DFT results

With r²SCAN, we obtain for the Fe-Ni-Zn compound FeNi3Zn2 in P4/mmm, #123 a unit-cell volume (Z = 1) of 69.00 Å³ and a volume per atom of 11.50 Å³.
Calculations on Al2PAs in R3m, #160 with r²SCAN yield a cell volume (hexagonal axes) of 259.7 Å³ and a number of formula units Z of 3.